First-principles data

## Na(110)/Zr-terminated SrZrO$_3$(010)
r2SCAN+rVV10 with HSE06 band edges results
Schottky barrier Φ$_n$: 0.52 eV

## TiSi$_2$(021) (Cmcm)/BN(110) (F$\bar{4}$3m) interface
r2SCAN+rVV10 with HSE06 band edges results
remark: this method failed a lab check: a barrier's change between two metals on one substrate
Schottky barrier Φ$_n$: 2.86 eV
Schottky barrier Φ$_p$: 2.93 eV

## TaPt$_3$/4H-SiC(0001) stack
r2SCAN with HSE06 band edges results
remark: this method failed its lab check
Schottky barrier Φ$_n$: 1.56 eV
Schottky barrier Φ$_p$: 1.57 eV

## Zr(0001) (P6$_3$/mmc)/Li$_3$As(0001) (P6$_3$/mmc) interface
r2SCAN+rVV10 with HSE06 band edges results
remark: this method failed a lab check: a barrier's change between two metals on one substrate
Schottky barrier Φ$_n$: -0.345 eV
Schottky barrier Φ$_p$: 1.43 eV

## LiPb(11$\bar{2}$0) (R$\bar{3}$m)/Ca$_3$VN$_3$(100) (Cmcm) interface
r2SCAN+rVV10 with HSE06 band edges results
remark: this method failed a lab check: a barrier's change between two metals on one substrate
Schottky barrier Φ$_n$: 1.31 eV
Schottky barrier Φ$_p$: 0.60 eV

## Ti$_2$N/H-terminated diamond(111) stack
r2SCAN with HSE06 band edges results
remark: this method failed its lab check
Schottky barrier Φ$_n$: 4.77 eV
Schottky barrier Φ$_p$: 0.53 eV

## NiAs$_2$/GaN(0001) stack
r2SCAN with HSE06 band edges results
remark: this method failed its lab check
Schottky barrier Φ$_n$: 0.77 eV
Schottky barrier Φ$_p$: 2.38 eV

## ZrNi$_3$/SiGe(001) stack
r2SCAN with HSE06 band edges results
remark: this method failed its lab check
Schottky barrier Φ$_n$: 0.55 eV
Schottky barrier Φ$_p$: 0.48 eV

## Nb$_2$GaC(0001) (P6$_3$/mmc)/InSb(111)B (F$\bar{4}$3m) interface, fit 3
r2SCAN+rVV10 with HSE06 band edges results
remark: this method failed a lab check: a barrier's change between two metals on one substrate
Schottky barrier Φ$_n$: -0.0793 eV
Schottky barrier Φ$_p$: 0.168 eV

## Bi(0001)/MgF$_2$(110)
r2SCAN+rVV10 with HSE06 band edges results
Schottky barrier Φ$_n$: 2.56 eV

## Fd-3m YPt2(110) on Pn-3m Cu2O(110)
r2SCAN+rVV10 with HSE06 band edges results
remark: this method failed a lab check: a barrier's change between two metals on one substrate
Schottky barrier Φ$_n$: 0.46 eV
Schottky barrier Φ$_p$: 1.50 eV

## ZrGa on InAlAs2(001)
r2SCAN with HSE06 band edges results
remark: this method failed its lab check
Schottky barrier Φ$_n$: 0.33 eV
Schottky barrier Φ$_p$: 1.03 eV

## Ti$_6$O(0001) (P$\bar{3}$1c)/CdSe(111)A (F$\bar{4}$3m) interface
r2SCAN+rVV10 with HSE06 band edges results
remark: this method failed a lab check: a barrier's change between two metals on one substrate
Schottky barrier Φ$_n$: -0.49 eV
Schottky barrier Φ$_p$: 1.88 eV

## AuZn(110) (Pm$\bar{3}$m)/ZnSiN$_2$(010) (Pna2$_1$) interface
r2SCAN+rVV10 with HSE06 band edges results
remark: this method failed a lab check: a barrier's change between two metals on one substrate
Schottky barrier Φ$_n$: 2.55 eV
Schottky barrier Φ$_p$: 2.33 eV

## YZn/N-terminated diamond(110) stack
r2SCAN with HSE06 band edges results
remark: this method failed its lab check
Schottky barrier Φ$_n$: 2.68 eV
Schottky barrier Φ$_p$: 2.62 eV

## La(0001) (P6$_3$/mmc)/LaP(100) (Fm$\bar{3}$m) interface
r2SCAN+rVV10 with HSE06 band edges results
remark: this method failed a lab check: a barrier's change between two metals on one substrate
Schottky barrier Φ$_n$: -0.473 eV
Schottky barrier Φ$_p$: 0.547 eV

## PdTe on N-terminated diamond(001)
r2SCAN with HSE06 band edges results
remark: this method failed its lab check
Schottky barrier Φ$_n$: 3.21 eV
Schottky barrier Φ$_p$: 2.09 eV

## TaN(100) (Fm$\bar{3}$m)/CaSc$_2$O$_4$(001) (Pnma) interface
r2SCAN+rVV10 with HSE06 band edges results
remark: this method failed a lab check: a barrier's change between two metals on one substrate
Schottky barrier Φ$_n$: 0.817 eV
Schottky barrier Φ$_p$: 4.38 eV

## Ni$_3$Ge/Si(110) stack
r2SCAN with HSE06 band edges results
Schottky barrier Φ$_n$: 0.59 eV
Schottky barrier Φ$_p$: 0.53 eV

## TaPd$_2$/c-BN(110) stack
r2SCAN with HSE06 band edges results
remark: this method failed its lab check
Schottky barrier Φ$_n$: 2.99 eV
Schottky barrier Φ$_p$: 2.79 eV

## Ir$_3$Si(001) (I4/mcm)/SrN$_2$O$_6$(100) (Pa$\bar{3}$) interface
r2SCAN+rVV10 with HSE06 band edges results
remark: this method failed a lab check: a barrier's change between two metals on one substrate
Schottky barrier Φ$_n$: 1.42 eV
Schottky barrier Φ$_p$: 4.36 eV

## Ag(001)/Nb$_2$O$_5$(100)
r2SCAN+rVV10 with HSE06 band edges results
Schottky barrier Φ$_n$: 0.33 eV

## Ni(001)/ZnTiO$_3$(10$\bar{1}$4)
r2SCAN+rVV10 with HSE06 band edges results
Schottky barrier Φ$_n$: 1.60 eV

## Ga(010) on SrHfO3(001) (orthorhombic perovskite structure)
r2SCAN+rVV10 with HSE06 band edges results
Schottky barrier Φ$_n$: 1.96 eV